Simulation summary

Crystal, Theory, Result, experimental value
P63/mmc AgAlO2(10-10) on P-4m2 InGaSb2(112) [zincblende (110)], r2SCAN+rVV10 with HSE06 band edges, valence band step from InGaSb₂ to AgAlO₂ -2.14 eV; conduction band step from InGaSb₂ to AgAlO₂ 0.625 eV, -
AgAlTe₂ (110)/In₆S₇ (001) junction, r2SCAN+rVV10 with HSE06 band edges, valence band step from In₆S₇ to AgAlTe₂ 0.06 eV; conduction band step from In₆S₇ to AgAlTe₂ 1.32 eV, -
Lu₂O₃ (110)/InGaP₂ (112) [zincblende (110)] junction, r2SCAN+rVV10 with HSE06 band edges, valence band step from InGaP₂ to Lu₂O₃ -2.16 eV; conduction band step from InGaP₂ to Lu₂O₃ 1.78 eV, -
CdGeAs₂ (110)/CaMg₂N₂ (101̄1) junction, r2SCAN+rVV10 with HSE06 band edges, valence band step from CaMg₂N₂ to CdGeAs₂ 0.746 eV; conduction band step from CaMg₂N₂ to CdGeAs₂ -2.11 eV, -
CaPtO₃ (010)/LaScO₃ (111) junction, r2SCAN+rVV10 with HSE06 band edges, valence band step from LaScO₃ to CaPtO₃ 1.16 eV; conduction band step from LaScO₃ to CaPtO₃ -1.57 eV, -
AlInAs₂ (100) [zincblende (110)]/BaZrO₃ (110) junction, r2SCAN+rVV10 with HSE06 band edges, valence band step from BaZrO₃ to AlInAs₂ 3.47 eV; conduction band step from BaZrO₃ to AlInAs₂ 0.193 eV, -
MgO (100)/cubic GaN (100) junction, r2SCAN+rVV10 with HSE06 band edges, valence band step from GaN to MgO -1.91 eV; conduction band step from GaN to MgO 1.78 eV, "the interface of GaN with MgO: valence band offset 1.2 eV (GaN's edge is the higher, MBE film, XPS), conduction band offset 3.2 eV (MgO's edge is the higher, MBE film, XPS)"
CaSe (100)/RuSb₂ (101) junction, r2SCAN+rVV10 with HSE06 band edges, valence band step from RuSb₂ to CaSe -1.51 eV; conduction band step from RuSb₂ to CaSe 0.813 eV, -